Calculated properties

With DFT-r2SCAN, we obtain for rhombohedral UB (space group R3̄m, rhombohedral) a magnetic moment per formula unit of 0.00 μB.